r2SCAN+rVV10 run on Na3InGa2O6 in C2/m finished: conventional cell volume (24 atoms) = 259.7 Å³
rVV10 run on Hf2Br5I in Amm2, orthorhombic finished: unit cell volume = 506.2 Å³, number of formula units Z = 2, volume per atom = 31.64 Å³
r2SCAN meta-GGA run on Ca2LaAg2Ge2 in R-3m, rhombohedral finished: unit cell volume (hexagonal axes, Z = 3) = 513.4 Å³
r2SCAN meta-GGA run on V4MoMn5 in P4/mmm, tetragonal finished: volume of the conventional unit cell = 119.2 Å³, number of formula units Z = 1
DFT (PBEsol) run on Co3NiSi2 in Pm, monoclinic finished: conventional cell volume = 124.2 Å³, number of formula units Z = 2
DFT (PBEsol) run on Sn7Ge3Si2 in P3m1, trigonal finished: cell volume V = 349.0 Å³, number of atoms in the cell = 12
PET-OMAD-S (machine-learned potential) run on InGaAsBi in R3m, rhombohedral finished: unit-cell volume (hexagonal axes, Z = 3) = 358.1 Å³
r2SCAN meta-GGA run on rock-salt vanadium(II) oxide in Fm-3m, cubic finished: conventional cell volume (Z = 4) = 72.08 Å³